First-principles data

We ran r2SCAN+rVV10 on monoclinic CuSe₂O₅ (space group No. 15) and found that its average on-site harmonic force constant for copper is 212 N/m, its average on-site harmonic force constant for selenium is 506 N/m and its average on-site harmonic force constant for oxygen is 233 N/m.
We ran r2SCAN+SOC on hexagonal CsSnSb (space group No. 186) and found that its VB spin splitting is 150 meV, its CB spin splitting is 37 meV and its CB spin-splitting coefficient α is 1.1 eV Å.
We ran PET-OMat-S (machine-learned potential) on trigonal CuSn₄ (space group No. 152) and found that its elastic constant C44 is 12.10 GPa, its Voigt-Reuss-Hill Poisson ratio ν_VRH is 0.376, its polycrystalline P-wave velocity is 2.956 km/s, its transverse sound velocity vt of the polycrystalline aggregate is 1.318 km/s and its ΘD (elastic) is 151.3 K.
When Zr3Ru2Ag (space group P4/mmm) is calculated with r²SCAN, the imaginary part of the interband dielectric function at 3 eV is 14 and the imaginary part of the interband dielectric function at 5 eV is 10.
When Ag2GeS3 (space group Cmc21) is calculated with r²SCAN (remark: signs depend on the cell's orientation), the lattice-mediated part of the Pockels coefficient r51 is 2.62 pm/V, the lattice-mediated part of the Pockels coefficient r33 is -2.73 pm/V, the lattice-mediated part of the Pockels coefficient r13 is 1.58 pm/V, the lattice-mediated part of the Pockels coefficient r23 is 1.34 pm/V and the lattice-mediated part of the Pockels coefficient r42 is 0.88 pm/V.
When orthorhombic Mg₂Pt₃Cu₂ (space group No. 65) is calculated with r²SCAN, the Cu quadrupolar coupling constant CQ (absolute value) is 9.79 MHz and the highest zero-field quadrupole resonance frequency of the Cu nuclei is 4.90 MHz.
We ran r²SCAN on triclinic Ba₂PN₃ (space group No. 2) and found that its energy separation between the two highest valence bands is 0.19 eV.
When LiScSi2O6 (space group P21/c) is calculated with r²SCAN, the density is 3.08 g/cm^3.
We ran HSE06+SOC on mobile holes (h⁺) in hexagonal ZnO (space group No. 186) and found that its maximum power factor per unit relaxation time (PF/τ) at 300 K is 14 ×10¹⁰ W/(m K² s), its maximum power factor per unit relaxation time (PF/τ) at 600 K is 36 ×10¹⁰ W/(m K² s) and its maximum power factor per unit relaxation time (PF/τ) at 900 K is 56 ×10¹⁰ W/(m K² s).
We ran r²SCAN on hexagonal Zr₂Pd₃Al (space group No. 194) and found that its lightness in the CIE L*a*b* color space is 80, its color coordinate a* is 0.00, its CIE b* is -1 and its CIELAB chroma C* is 1.
When tetragonal Ag₂Sn₂Ge₃P₆ (space group No. 121) is calculated with HSE06, the calculated bandgap energy is 0.38 eV.
We ran r²SCAN on tetragonal Zr₄Pt (space group No. 139) and found that its Zr–Pt nearest-neighbor distance is 2.88 Å and its minimum Zr–Zr interatomic distance is 3.13 Å.
When a substitutional F impurity at the Se site in tetragonal AgZn₂GaSe₄ (space group No. 121) is calculated with r2SCAN with HSE06 band edges, the (+/-) thermodynamic transition level above the valence band edge is 1.40 eV and the (+/-) thermodynamic transition level below the conduction band edge is 0.43 eV.
We ran r2SCAN+rVV10 shifted to the HSE06 gap on rhombohedral NaSmSe₂ (space group No. 166) (remark: 4f levels left out) and found that its calculated absorption threshold measured from the band-gap energy is 0.90 eV, its photon energy at which the direct absorption coefficient reaches 10 μm⁻¹ is 3.48 eV, its direct absorption coefficient at 589 nm is 0.00 per μm and its ideal solar cell efficiency for a 0.5 μm thick absorber with direct absorption only is 1.0 %.
We ran r2SCAN+U shifted to the HSE06 gap on orthorhombic U₂O₂Cl₅ (space group No. 65) and found that its refractive index n (λ → ∞) is 2.40, its high-frequency dielectric constant ε∞ is 5.74, its refractive index at a wavelength of 589 nm is 1.35, its long-wavelength birefringence is 1.204, its Δn(589 nm) is 1.921 and its photon energy at which the direct absorption coefficient reaches 1 μm⁻¹ is 1.35 eV.
When LiBeP (space group P4/nmm) is calculated with HSE06+SOC, the thermoelectric power of the undoped crystal parallel to the a axis at 900 K is -60 μV K⁻¹.